LaCu2Al3 in P6/mmm by PBEsol => lowest optical phonon at the zone centre (negative if imaginary) 112.4 cm⁻¹, resistivity from phonons at 300 K (in the basal plane) 17.83 μΩ cm, resistivity from phonons at 300 K (along c) 17.78 μΩ cm, electron-phonon coupling constant λ 0.293, electrons' mean free path at 300 K 10.33 nm
YNiGaGe2 in Cmmm, (131) face, NiGaGe2-terminated, with 2 Y beneath by r²SCAN => work function 4.04 eV